Simulation summary

Crystal, Symmetry, Method, Density-of-states mass of the electrons by G0W0 [mₑ]
CdNa4P2, R-3m, "G₀W₀@r²SCAN, with spin-orbit coupling where it matters, at 300 K", 0.22